First-principles data

CaCoF4 (I41/a) by r2SCAN+U shifted to the HSE06 gap -> refractive index at long wavelengths 1.51, electronic permittivity 2.27, refractive index at 589 nm 1.52, birefringence at long wavelengths 0.002, birefringence at 589 nm 0.002, Abbe number 81
AcCmN2 (R-3m) by r²SCAN -> formation energy with spin-orbit coupling -1.362 eV/atom, states at Fermi level with spin-orbit coupling 0.05 per eV per atom
SnZr2N (R3m, no. 160), lattice fixed to that of Ti2SnN by GGA-PBEsol -> resistivity times mean free path, ρλ (in the basal plane) 9.519 10⁻¹⁶ Ω m²
ZnSrOTe (P63mc, no. 186) by r2SCAN shifted to the HSE06 gap -> onset of direct absorption at 1 per μm 2.95 eV, computed onset above band gap 0.05 eV, onset of direct absorption at 10 per μm 4.01 eV, direct absorption at 589 nm 0.00 per μm, efficiency of an ideal solar cell 0.5 μm thick by direct absorption 4.9 %
Sn8Ni3Mg4 (P-4m2, no. 115) by r²SCAN -> permittivity at 633 nm (ε1) -14, permittivity at 633 nm (ε2) 24
Cd2Sr(101) surface (Imma, no. 74), top layer 2 Cd, then Sr by r²SCAN -> work function 3.88 eV
InCuY (P-62m, no. 189) by r²SCAN (remark: metallic, and in good metals electrons carry most of the heat) -> electronic thermal conductivity by Wiedemann Franz at 300 K 30 W/(m K), bulk over shear modulus 1.73, longitudinal sound speed 4.56 km/s, transverse sound speed 2.61 km/s, mean sound speed 2.90 km/s, Debye temperature 313 K, minimum lattice thermal conductivity 0.72 W/(m K)
NiInGa4 (P21/m) by r²SCAN -> states at the Fermi level per eV per atom of its element (Ni 3d) 0.32, states at the Fermi level per eV per atom of its element (In 5s) 0.11, states at the Fermi level per eV per atom of its element (In 5p) 0.21, states at the Fermi level per eV per atom of its element (Ga 4s) 0.081, states at the Fermi level per eV per atom of its element (Ga 4p) 0.21